Simulation summary

formula  space group  system  functional  result
CuAgGe$_{2}$  P$\bar{3}$m1, No. 164  lattice fixed to that of AgCuSn$_{2}$  DFT (PBEsol)  electronic density of states near the Fermi level (within about 0.2 eV) 0.391 states/eV per atom; mean carrier speed at the Fermi energy 8.133 10⁵ m/s; ħω_p (directional average) 6.311 eV; intraband plasma energy for polarisation parallel to the basal plane 6.999 eV; Drude ħω_p (c-axis component) 4.639 eV; mean ρ$_{0}$ × λ over crystal directions 11.27 10⁻¹⁶ Ω m²
CsCl-type GaRu  -  external pressure of 4.5 GPa  r2SCAN meta-GGA  electronic density of states near the Fermi level (within about 0.2 eV) 0.829 states/eV per atom; mean carrier speed at the Fermi energy 5.069 10⁵ m/s
inverse perovskite Ca₃NTl  -  -  DFT (PBE)  electronic density of states near the Fermi level (within about 0.2 eV) 0.653 states/eV per atom
A15 SnV$_{3}$  Pm$\bar{3}$n, No. 223  -  DFT (PBE)  electronic density of states near the Fermi level (within about 0.2 eV) 1.435 states/eV per atom